formula & symmetry & system & method & remark & result \\
\hline
orthorhombic PdAu2Al2 & Cmc2_1 & - & r²SCAN & - & bulk modulus B0 136 GPa \\
monoclinic Sr2YAgSe4 & P2/m & neutral antisite Y on the Ag sublattice (YAg), 32-atom simulation cell, with respect to the elemental phases & r²SCAN & - & formation enthalpy -2.95 eV \\
tetragonal Cu2ZnGaTe4 & I-42m & neutral vacancy on the Cu sublattice (VCu), 32-atom simulation cell, with respect to the elemental phases & GGA-PBEsol & - & formation enthalpy 0.81 eV \\
monoclinic B8O & Cm & - & r²SCAN & - & high-frequency dielectric constant 6.35; phonon contribution to the static permittivity 0.63; refractive index 2.52; birefringence 0.030; sub-gap reflectivity R 0.186; electronic part of the polarisability (αel) 10.1 Å³ per formula unit \\
monoclinic Rb3AuClF & P2_1/m & - & r2SCAN+rVV10 & - & ΔE_hull 63 meV per atom; E_coh per atom 3.17 eV per atom; mass per unit volume 4.36 g/cm3; formation enthalpy with spin-orbit coupling -1.734 eV per atom \\
monoclinic Nb4VW3Al4 & P2/m & - & MACE-MPA-0 (machine-learned potential) & - & ΔHf -0.15 eV per atom \\
orthorhombic Sc2Te3 & Immm & calculated at 600 K & r2SCAN+rVV10 & - & grain-interior phonon thermal conductivity parallel to a at 100 nm grain size 2.2 W/mK; lattice thermal conductivity along the b axis within a single 100 nm grain 2.4 W/mK; c-axis lattice thermal conductivity of a single 100 nm grain 0.96 W/mK \\
rhombohedral LuBi3O6 & R-3 & Lu-site Co (CoLu), Wyck. 3a, frac. coords. 0 0 0 & r2SCAN with HSE06 band edges & further charges may be stable; Its formation energy is below zero at every Fermi level, so either the crystal takes up this defect in bulk, or a competing phase that would limit it isn't listed & (−/2−) thermodynamic transition level above the valence band edge 3.15 eV; (−/2−) thermodynamic transition level below the conduction band edge 0.30 eV \\
orthorhombic LaPt4Al & Cmmm & - & r²SCAN & - & principal EFG component Vzz at the La site 15.5 ×10²¹ V/m²; La quadrupolar coupling magnitude 77.4 MHz; highest NQR transition frequency for La 16.6 MHz; principal EFG component Vzz at the Al site 2.67 ×10²¹ V/m²; asymmetry parameter η of the Al EFG tensor 0.66 \\
orthorhombic Co3Pt5 & Cmmm & - & r²SCAN & - & average Bader volume of Co 10.0 Å^3; average Bader volume of Pt 16.4 Å^3 \\
monoclinic Mo2SSe3 & C2/m & fixed Zr2SSe3 cell & PBEsol+DMFT & - & calculated energy band gap 0.00 eV \\
monoclinic Na4CaGe2Se6 & C2 & - & r2SCAN+rVV10 & - & average Bader volume of Na 9.8 Å^3; average Bader volume of Ca 14.0 Å^3; average Bader volume of Ge 16.4 Å^3; average Bader volume of Se 39.5 Å^3 \\
Hf2ZrPdCu2Al3 & Amm2 & - & r²SCAN & - & reflectance (λ = 450 nm) 50 %; reflectance (λ = 550 nm) 51 %; reflectance (λ = 633 nm) 53 %; reflectance (λ = 650 nm) 53 % \\
triclinic CuC10N2H6I4Cl2 & P-1 & - & r2SCAN+rVV10 & - & nearest-neighbour bond length d(C–H) 1.08 Å; nearest-neighbour bond length d(C–N) 1.33 Å; C–C nearest-neighbor distance 1.38 Å; nearest-neighbour bond length d(Cu–N) 1.96 Å; nearest-neighbour bond length d(C–I) 2.09 Å; nearest-neighbour bond length d(Cu–Cl) 2.30 Å \\
ZnGa2O4 spinel & - & - & r²SCAN & - & maximum phonon frequency at Γ with the non-analytical term correction 709 cm⁻¹ \\
HfV2N & P4/nmm & - & GGA-PBEsol & - & lowest Γ-point phonon frequency excluding acoustic modes (imaginary reported as negative) 90.25 cm⁻¹; phonon-limited basal-plane resistivity at 300 K 39.98 μΩ·cm; ρph(300 K) along c 83.55 μΩ·cm; electron-phonon coupling strength λ 0.669; electronic mean free path at T = 300 K 2.734 nm \\